Computed values

1. Cu2AlBO4 (I-4): r2SCAN total magnetic moment 0.00 μB/formula unit
2. ReRh2Pt (P4/mmm): r2SCAN total magnetic moment 0.00 μB/formula unit